Simulation summary

HSE06 gives cubic Ba2NiNbO6 (#225) a computed Eg (one spin channel) of 4.23 eV. HSE06 predicts that the (Zn_Ga + V_Ga) complex in CuAu-I ordered In0.5Ga0.5As (#115) (ordered alloy) (remark: Zn_Ga–v_Ga(-1) can rearrange into a lower defect; Zn_Ga–v_Ga can rearrange into a lower defect; v_Ga can rearrange into a lower defect) has a binding energy Eb for Zn_Ga (q = -1) + V_Ga (q = -1) + h⁺ → (Zn_Ga–V_Ga) (q = -1) (energy released on pairing) of 0.05 eV.